Calculated properties

r²SCAN+rVV10 run on CrAlSe3 (space group #36) finished: volume of the conventional unit cell = 448.5 Å³, number of formula units Z = 4
r2SCAN meta-GGA run on MnCo2Ir5 (space group Amm2) finished: volume of the conventional unit cell = 213.9 Å³, number of atoms in the cell = 16
SOGGA run on CsRbMg2SbP (space group P-3m1) finished: conventional cell volume (12 atoms) = 409.3 Å³, volume per atom = 34.11 Å³
AM05 run on Pd2AuIn (space group #123) finished: unit cell volume = 65.12 Å³, number of atoms in the cell = 4, volume per atom = 16.28 Å³
r2SCAN meta-GGA run on CsAu3O2 (space group #164) finished: unit cell volume = 156.6 Å³, number of atoms in the cell = 6
r²SCAN0 run on SrFe2As2 (strontium iron arsenide) (space group #139) finished: unit cell volume = 208.8 Å³, number of atoms in the cell = 10, volume per atom = 20.88 Å³
r2SCAN meta-GGA run on BaLaTi2C5 (space group #123) finished: cell volume = 142.9 Å³, number of atoms in the cell = 9
GAM run on TiSiO4 (space group P63mc) finished: conventional cell volume (Z = 2) = 246.8 Å³
MACE-MPA-0 (machine-learned potential) run on Sr2ZnTeO6 (space group #225) finished: unit cell volume (40 atoms) = 526.3 Å³
r2SCAN meta-GGA run on FeNiPt6 (space group #123) finished: volume of the conventional unit cell = 115.8 Å³, number of atoms in the cell = 8
r2SCAN meta-GGA run on Ti4Nb2Mn6Ge (space group #166) finished: volume of the conventional unit cell (hexagonal axes, Z = 3) = 579.1 Å³
r2SCAN meta-GGA run on Si2GeO6 (space group C2) finished: unit cell volume (18 atoms) = 233.0 Å³